- V₂P₂O₇ in C2/m: r2SCAN+U Neel temperature 23 K, mean field temperature 116 K, Curie Weiss temperature -115 K, magnon bandwidth 14 meV, fastest magnon speed 5.0 km/s, slowest magnon speed 1.5 km/s